Computed values

With r²SCAN, we obtain for CsCO₃ [R-3c, rhombohedral] a unit cell volume (hexagonal axes) of 707.7 Å³ and a number of formula units Z of 6.

Calculations on IrFe2Ni [P4/mmm] with SevenNet-l3i5 (machine-learned potential) yield a unit cell volume (Z = 1) of 50.09 Å³ and a volume per atom of 12.52 Å³.

Calculations on In₅GaAlAsSb₆ [Cm, monoclinic] with HISS yield a unit cell volume (28 atoms) of 884.8 Å³.

Calculations on antifluorite dimagnesium germanide [Fm-3m, cubic] with DFT-LDA yield a unit cell volume (12 atoms) of 252.0 Å³.

Calculations on Rb₂InGaH₄ [Amm2, orthorhombic] with r²SCAN yield a unit cell volume (16 atoms) of 350.5 Å³.

With PET-OMat-S+D3(BJ) (machine-learned potential), we obtain for WMoS₃Se [P3m1, trigonal] a unit cell volume (6 atoms) of 108.6 Å³ and a volume per atom of 18.09 Å³.

With GGA-PBE, we obtain for CuBe2AlS4 [I-4] a unit cell volume of 263.7 Å³ and a number of formula units Z of 2.

With mBEEF, we obtain for CuInSe2 [R-3m] a unit cell volume (hexagonal axes) of 243.9 Å³, a number of formula units Z of 3 and a volume per atom of 20.33 Å³.